Calculated properties

Q: What does hybrid DFT (HSE06) give for BiNiUO6 (P-3)?
A: The calculated smallest direct gap is 1.77 eV and the calculated band-gap energy (incl. SOC) is 1.37 eV.